Calculated properties

compound  space group  case  theory  remark  result
HfPt2Ag  I4/mmm  -  r2SCAN  -  hyperbolic spectral bandwidth Δ(ħω) 0.29 eV; average interband contribution to Im(ε) in the 800–2500 nm range 10
Ga2Al2GeO8  C2/m  at T = 600 K  r2SCAN  -  a-axis phonon thermal conductivity κph 5.9 W/mK; κ_lat (b axis) 15 W/mK; κL along c 7.6 W/mK
Mg2Ni21B6(1 1 1) surface  Fm-3m  -  r2SCAN  on the first side of (111), nearest to B and Mg  ΔE‡_diss(H2O*, r²SCAN) 0.93 eV; H2O dissociation TS energy (r2SCAN) -0.07 eV; DFT-r2SCAN energy of side-by-side H2O dissociation products -0.55 eV
La3Ga4Ge  I4/mcm  -  r2SCAN  -  resistivity–mean free path product along the worst axis 28.2 ×10⁻¹⁶ Ω m²